Computed values

RbInICl in R3m was studied in HSE, where its theoretical bandgap equals 3.37 eV.
Within r²SCAN+rVV10, Mg3HgTe4 in P-43m is found to have an elastic shear modulus of 13 GPa and an E of 35 GPa.
Al4GeLa2Pd3 in P-4m2 was studied in r²SCAN, where its interband imaginary permittivity ε″ at 0.5 eV equals 91, its interband imaginary permittivity ε″ at 0.75 eV equals 53, its interband imaginary permittivity ε″ at 1 eV equals 31, its interband imaginary permittivity ε″ at 1.25 eV equals 21, its interband imaginary permittivity ε″ at 1.5 eV equals 21 and its interband imaginary permittivity ε″ at 2 eV equals 18.
Within r²SCAN, AlCdCe3S7 in P63 is found to have a mean atoms-in-molecules (AIM) charge on Ce of 1.93 e, a mean atoms-in-molecules (AIM) charge on Cd of 0.91 e, a mean atoms-in-molecules (AIM) charge on Al of 2.35 e and a mean atoms-in-molecules (AIM) charge on S of -1.29 e.
Within r²SCAN+rVV10, PdPaF6 in P-1 is found to have a m*_DOS (electrons) of 12 m0, an electron effective density of states (Nc) at 300 K of 1.1e+21 per cm³, a ΔE to next CB (same spin) of 0.22 eV, an energy offset to the CBM of the other spin channel of 0.03 eV, a hole density-of-states effective mass of 22 m0 and a hole effective density of states (Nv) at 300 K of 2.6e+21 per cm³.
Within r²SCAN+rVV10, InGaP2 (100) [zincblende (110)] with a FeSe2 (101) overlayer is found to have a work of separation per unit area of 0.850 J m-2, a d_min (film–substrate) of 2.32 Å and a dipole-induced potential shift at the interface of -0.192 eV.
Y2SiP in Cmcm was studied in r²SCAN, where its density of electronic states at εF equals 0.29 per eV per atom.
BiCsO3 in R-3 was studied in r²SCAN, where its distance to the convex hull equals 0.0 meV atom⁻¹, its atomization energy per atom equals 3.54 eV per atom, its theoretical density equals 6.39 g/cm3 and its heat of formation with spin-orbit effects included equals -1.151 eV per atom.
Within r²SCAN, Cs2Mo3O10 in C2/c is found to have a mean atoms-in-molecules (AIM) basin volume for Cs of 36.6 Å^3, a mean atoms-in-molecules (AIM) basin volume for Mo of 10.0 Å^3 and a mean atoms-in-molecules (AIM) basin volume for O of 18.0 Å^3.
Within r²SCAN, Ag7Au2In2 in C2/m is found to have a mean atoms-in-molecules (AIM) charge on Ag of -0.02 e, a mean atoms-in-molecules (AIM) charge on Au of -0.50 e and a mean atoms-in-molecules (AIM) charge on In of 0.55 e.
Within HSE, the (11-20) surface plane of Mo4Nb2W3 in P-3m1 (6.7 Å film) (remark: doubtful: it includes the strain energy of another functional's geometry) is found to have an E_surf of 3.44 J m-2.
The (112) surface plane of Ag4Ga4Sr3 in Immm was studied in r²SCAN (remark: perhaps lowered by a distortion), where its E_surf equals 0.76 J m-2.